formula; space group; theory; remark; result
BiMgO₂F; P4mm; r2SCAN+rVV10; -; "highest phonon frequency 633 cm-1; highest longitudinal phonon frequency at gamma 632 cm-1; mean phonon frequency 315 cm-1; Debye temperature of the mean phonon frequency 604 K; widest phonon gap 22 cm-1; zero point energy 58.5 meV/atom"
magnesium nickel titanium oxide (MgNiTi₂O₆); R3; r2SCAN+U; -; "highest phonon frequency 780 cm-1; highest longitudinal phonon frequency at gamma 780 cm-1; mean phonon frequency 392 cm-1; Debye temperature of the mean phonon frequency 752 K; widest phonon gap 0 cm-1; zero point energy 72.9 meV/atom"
Cr₂SnTeO₈; Cmmm; r2SCAN+U; -; "highest phonon frequency 801 cm-1; mean phonon frequency 417 cm-1; Debye temperature of the mean phonon frequency 800 K; widest phonon gap 53 cm-1; zero point energy 77.5 meV/atom; isochoric specific heat at 298 K 0.444 J/(g K)"
lithium strontium niobium oxide (Li₆Sr₃Nb₂O₁₁); Pmma; r2SCAN meta-GGA; -; "highest phonon frequency 828 cm-1; highest longitudinal phonon frequency at gamma 823 cm-1; mean phonon frequency 354 cm-1; Debye temperature of the mean phonon frequency 679 K; widest phonon gap 23 cm-1; zero point energy 65.8 meV/atom"
BaGe₂F₆; C2/c; r2SCAN meta-GGA; -; "highest phonon frequency 580 cm-1; highest longitudinal phonon frequency at gamma 580 cm-1; mean phonon frequency 224 cm-1; Debye temperature of the mean phonon frequency 430 K; widest phonon gap 86 cm-1; zero point energy 41.7 meV/atom"
MgZnSi₂As₄; I4̄; r2SCAN meta-GGA; -; "highest phonon frequency 420 cm-1; highest longitudinal phonon frequency at gamma 408 cm-1; mean phonon frequency 222 cm-1; Debye temperature of the mean phonon frequency 425 K; widest phonon gap 61 cm-1; zero point energy 41.2 meV/atom"
Ba₂H₂Se; P3̄m1; r2SCAN+rVV10; -; "highest phonon frequency 913 cm-1; highest longitudinal phonon frequency at gamma 913 cm-1; mean phonon frequency 329 cm-1; Debye temperature of the mean phonon frequency 631 K; widest phonon gap 368 cm-1; zero point energy 61.2 meV/atom"
Sc₆SbO₁₂; R3̄; r2SCAN meta-GGA; may be too low, without LO-TO splitting; highest phonon frequency 731 cm-1
calcium vanadium oxide (CaV₂O₅); Pmmn; r2SCAN+U; -; "highest phonon frequency 1010 cm-1; highest longitudinal phonon frequency at gamma 1008 cm-1; mean phonon frequency 395 cm-1; Debye temperature of the mean phonon frequency 757 K; widest phonon gap 134 cm-1; zero point energy 73.4 meV/atom"
iron zirconium sulfide (FeZr₂S₄); Cm; r2SCAN meta-GGA; -; "highest phonon frequency 403 cm-1; highest longitudinal phonon frequency at gamma 393 cm-1; mean phonon frequency 227 cm-1; Debye temperature of the mean phonon frequency 436 K; widest phonon gap 22 cm-1; zero point energy 42.3 meV/atom"
apatite-type Ba₂La₃Si₃O₁₂F; -; r2SCAN meta-GGA; -; "highest phonon frequency 984 cm-1; highest longitudinal phonon frequency at gamma 984 cm-1; mean phonon frequency 376 cm-1; Debye temperature of the mean phonon frequency 721 K; widest phonon gap 272 cm-1; zero point energy 69.9 meV/atom"
scandium iron silicide (Sc₂Fe₃Si); P6₃/mmc; r2SCAN meta-GGA; may be too low, without LO-TO splitting; highest phonon frequency 362 cm-1